TlFe(AsO4)2 (space group I-4m2) by HSE06 -> theoretical electronic band gap 3.44 eV
BiHgF5 (space group C2/c) by r2SCAN -> theoretical electronic band gap 3.48 eV
C10H10Cl2CdN6O2 (space group P-1), at 2 GPa by HSE06+D3(BJ) -> theoretical electronic band gap 3.64 eV
Co3Pt2Ni4, (100) film, about 11 Å thick (on the ordered crystal's own axes) by r2SCAN -> theoretical electronic band gap 0.00 eV
Tl2MnI2Br4 (space group C2/m) by r2SCAN+U+rVV10 -> theoretical electronic band gap 0.00 eV
Li3AsO4 (space group Pmn21) by PBE0 -> theoretical electronic band gap 7.30 eV
Pt3Pd (space group Cmmm), keeping the Pt3Cu lattice by HSE06 -> theoretical electronic band gap 0.00 eV
MnTaNbO6 (space group P21212) by r2SCAN+U -> theoretical electronic band gap 2.73 eV
Sr2MnO3F (space group P4/nmm) by PBEsol+DMFT (remark: not the ground state) -> theoretical electronic band gap 1.25 eV
ZrSe5 (space group Cmcm), sheet, 1 layer by rev-vdW-DF2 -> theoretical electronic band gap 0.00 eV
Na3As (space group Pm-3m) by HSE06 -> theoretical electronic band gap 0.84 eV
Ni2GeSi (space group Pmn21) by HSE06 -> theoretical electronic band gap 0.00 eV
GaAlBP3 (space group P3m1), under biaxial strain of -0.75% in the (0001) plane by evGW0@r2SCAN -> theoretical electronic band gap 1.76 eV
C9H13Cl2NO2 (space group P21) by HSE06 -> theoretical electronic band gap 4.70 eV
orthorhombic CaVO3 (space group Pnma) by r2SCAN+U -> theoretical electronic band gap 0.26 eV
KVPS5 (space group C2/m) by HSE06 -> theoretical electronic band gap 1.37 eV
HfPtS4 (space group P-3m1) by Hartree-Fock -> theoretical electronic band gap 7.29 eV
TlTi2Br6 (space group C2/m) by r2SCAN+U+rVV10 -> theoretical electronic band gap 0.38 eV
K2BaSbF (space group P4/mmm) by r2SCAN+rVV10 -> theoretical electronic band gap 0.92 eV
AuSi (space group C2/m) by HSE06 -> theoretical electronic band gap 0.00 eV
Am4OBr6 (space group P63mc) by HSE06 -> theoretical electronic band gap 1.77 eV
Hf8AgZn3 (space group P4/mmm) by r2SCAN -> theoretical electronic band gap 0.00 eV
ThAl4C4 (space group I4) by r2SCAN -> theoretical electronic band gap 0.23 eV
ScInAl2N4 (space group P-4m2) by r2SCAN -> theoretical electronic band gap 2.38 eV